First-principles data

At the r2SCAN level, Zn2GeSiN4 (P21) (remark: signs depend on the cell's orientation) shows a piezoelectric stress coefficient (e14) of 0.00 C/m², a piezoelectric stress coefficient (e16) of -0.30 C/m², a piezoelectric stress coefficient (e21) of -0.42 C/m², a piezoelectric stress coefficient (e22) of 0.76 C/m², a piezoelectric stress coefficient (e23) of -0.40 C/m² and a piezoelectric stress coefficient (e25) of 0.02 C/m². At the r2SCAN and HSE06 level, Gd3OsO7 (Amm2) (remark: signs depend on the cell's orientation) shows a piezoelectric stress coefficient (e15) of 0.09 C/m², a piezoelectric stress coefficient (e24) of -0.04 C/m², a piezoelectric stress coefficient (e31) of 1.08 C/m², a piezoelectric stress coefficient (e32) of -1.09 C/m² and a piezoelectric stress coefficient (e33) of -4.69 C/m². According to r2SCAN+rVV10 and r2SCAN, Mg₄Te₃Se (P4̄m2, no. 115) (remark: signs depend on the cell's orientation) has a piezoelectric stress coefficient (e15) of 0.17 C/m² and a piezoelectric stress coefficient (e31) of 0.18 C/m². According to r2SCAN, SrMg₂CrN₄ (Pmn2₁, no. 31) (remark: signs depend on the cell's orientation) has a piezoelectric stress coefficient (e15) of 0.08 C/m², a piezoelectric stress coefficient (e24) of 0.70 C/m², a piezoelectric stress coefficient (e31) of 0.53 C/m², a piezoelectric stress coefficient (e32) of 0.12 C/m² and a piezoelectric stress coefficient (e33) of -0.67 C/m². As measured, SiC (P63mc) has a piezoelectric coefficient e15 of 0.08 C/m² (6H, 300 K) and a piezoelectric coefficient e33 of 0.2 C/m² (6H, 300 K). According to r2SCAN, moissanite-6H (SiC) (remark: signs depend on the cell's orientation) has a piezoelectric stress coefficient (e15) of -0.02 C/m², a piezoelectric stress coefficient (e31) of 0.01 C/m² and a piezoelectric stress coefficient (e33) of -0.05 C/m². According to r2SCAN+rVV10 and r2SCAN, TlTbP₂Se₆ (P2₁, no. 4) (remark: signs depend on the cell's orientation) has a piezoelectric stress coefficient (e34) of -0.07 C/m² and a piezoelectric stress coefficient (e36) of -0.02 C/m². According to r2SCAN+rVV10 and r2SCAN, Pb2Se5 (P1) (remark: signs depend on the cell's orientation) has a piezoelectric stress coefficient (e21) of -0.43 C/m², a piezoelectric stress coefficient (e22) of -1.45 C/m², a piezoelectric stress coefficient (e23) of -1.30 C/m², a piezoelectric stress coefficient (e24) of 0.23 C/m², a piezoelectric stress coefficient (e25) of -0.14 C/m² and a piezoelectric stress coefficient (e26) of 0.34 C/m².